DFT results

crystal  space group  method  remark  result
vacancy-ordered double perovskite cesium hexachlorotitanate  -  PBEsol  -  cell volume V (Z = 4) 1055 Å³
fcc iron  Fm3̄m  MEAM (force field)  not the ground state  volume of the unit cell (4 atoms) 47.13 Å³
Rb₁₇Na₆InAl₈F₄₈  Fm3̄m  r2SCAN  -  volume of the conventional unit cell 4826 Å³; number of atoms in the cell 320
Sc₃TiB₈  Cmmm  r2SCAN  -  cell volume V 477.1 Å³; number of formula units Z 4; volume per atom 9.940 Å³
InGa₃N₄  Pmn2₁  r2SCAN+rVV10  -  conventional cell volume 195.7 Å³; number of formula units Z 2
AuCu₃  I4/mmm  EAM (force field)  -  volume of the conventional unit cell (Z = 2) 104.3 Å³
Co7Al  Fm-3m  PET-OMat-S (machine-learned potential)  -  unit cell volume (32 atoms) 354.1 Å³; volume per atom 11.07 Å³
Ti₃C₂N  P3̄m1  r2SCAN  -  unit cell volume (Z = 1) 59.46 Å³
PtI₃Cl  Cc  r2SCAN+rVV10  -  unit cell volume (Z = 4) 647.8 Å³
Mg₃FeO₄  Pm3̄m  r2SCAN+U  -  volume of the conventional unit cell 76.48 Å³; number of formula units Z 1
In₃PAs₂  Imm2  PET-OMAD-S (machine-learned potential)  -  unit cell volume (12 atoms) 327.1 Å³
Sr₂Pd₄As₃Pb  P4̄m2  MACE-MPA-0 (machine-learned potential)  -  volume of the conventional unit cell (10 atoms) 215.9 Å³; volume per atom 21.59 Å³